DFT results

We ran PET-MAD-S 1.6+D3(BJ) (machine-learned potential) on Ge2S3Se [P1, #1] (remark: doubtful: it relaxed to a cell whose proportions differ from the given one's by over 8%) and found that its conventional cell volume is 165.5 Å³ and its number of formula units Z is 1.
When MgZnO2 [Cm, #8] is calculated with MACE-MPA-0+D3(BJ) (machine-learned potential), the conventional cell volume is 191.5 Å³ and the number of formula units Z is 4.